First-principles data

DFT (r2SCAN) predicts that ZnIn2TeSe3 (P1) has a RI for light linearly polarised in the direction θ = 87° (from z), φ = 135° (from x) of 2.690, a RI for light linearly polarised in the direction θ = 29° (from z), φ = 40° (from x) of 2.696 and a RI for light linearly polarised in the direction θ = 61° (from z), φ = −134° (from x) of 2.770.
r²SCAN and r²SCAN+rVV10 gives SrLaAsS (R3m) a refractive index for light polarized perpendicular to the c axis of 2.839 and a n (E ∥ c) of 2.602.
r²SCAN and r²SCAN+rVV10 gives Y2In2SeS3 (P3m1) a refractive index for light polarized perpendicular to the c axis of 2.766 and a n (E ∥ c) of 2.911.
DFT (r2SCAN) gives MoO3 (Pc) a RI for light linearly polarised in the direction θ = 58° (from z), φ = 0° (from x) of 2.112, a RI for light linearly polarised in the direction θ = 32° (from z), φ = 180° (from x) of 2.378 and a n_b of 2.380. In the lab, MoO3 (Pnma) shows a refractive index of 2.3.